Simulation summary

crystal	symmetry	theory	density of states at the Fermi level [per eV per atom]
AlMoSc	Amm2	r²SCAN	0.70
Au5GaSn	P4/mmm	r²SCAN	0.35
Al5Ir6Mg	Immm	r²SCAN	0.10
SrAuGe	P-6m2	r²SCAN	0.48
Ge5Sc3	Fdd2	r²SCAN	0.34
Fe4NiPt4	I4/mmm	r²SCAN	0.78
Ca2CoPt3Si4	P-4m2	r²SCAN	0.39
BaPt5Sn3	Cmcm	r²SCAN	0.37
V12MoAu3	Pmmm	r²SCAN	1.09
Al4Ca2PdZn3	P-4m2	r²SCAN	0.40
Co12Dy2P7	P-6	r²SCAN	0.32
CeNiSe3Tl	P21/m	r²SCAN+rVV10	0.73